First-principles data

## Cu2NbGe (copper niobium germanide) (P4/mmm)
r²SCAN results
states at the Fermi level per eV per atom of its element (Cu 3d): 0.13
states at the Fermi level per eV per atom of its element (Nb 4d): 1.00
states at the Fermi level per eV per atom of its element (Ge 4s): 0.001
states at the Fermi level per eV per atom of its element (Ge 4p): 0.080

## Ca-La-Mg compound Ca2LaMg9 (R-3m)
r²SCAN results
states at the Fermi level: 0.65 per eV per atom

## Rb6HCl5 (C2/m)
HSE results
calculated band gap: 4.74 eV

## C2H7K2NO13V2 (P-1)
r2SCAN+U+rVV10 shifted to the HSE06 gap results
refractive index at long wavelengths: 1.75
electronic permittivity: 3.06
refractive index at 589 nm: 1.78
birefringence at long wavelengths: 0.083
birefringence at 589 nm: 0.098
Abbe number: 29

## BiFe2InO6 (bismuth iron indium oxide) (R3), 600 K
r2SCAN+U results
lattice thermal conductivity: 2.4 W/(m K)
isotopically pure lattice thermal conductivity: 2.4 W/(m K)
lattice thermal conductivity in 100 nm grains: 1.9 W/(m K)
lattice thermal diffusivity: 0.74 mm²/s
isochoric heat capacity: 3.29 MJ/(m³ K)
heat capacity weighted anharmonic linewidth percent of frequency: 7.4

## HfNbSe4 (hafnium niobium selenide) (C2/m)
r2SCAN+rVV10 results
electrons per atom (filled shells, Hf 5d): 2.8
electrons per atom (filled shells, Nb 4d): 4.0
electrons per atom (filled shells, Se 4p): 4.4
band centre from the Fermi level (filled shells, Se 4p): -3.36 eV

## Ti-Ag-Al compound TiAg2Al5 (I4/mmm), same cell size and shape as TiCo2Al5
GGA-PBEsol results
bulk modulus: 213 GPa

## Tl2NiTiO6 (thallium nickel titanium oxide) (C2/m)
r2SCAN+U results
electron mass (at 5° from c): 0.31 m_e
electron mass (along b): 0.35 m_e
electron mass (at 5° from the normal to the bc plane): 0.42 m_e